crystal  symmetry  system  method  HSE06-BTE average phonon linewidth normalized by frequency at 300 K [%]  relative coherence contribution to the lattice thermal conductivity at 300 K (BTE, HSE06) [%]
CrGaF6  R-3  temperature: 300  Boltzmann equation in the hybrid HSE06  1.92  4.29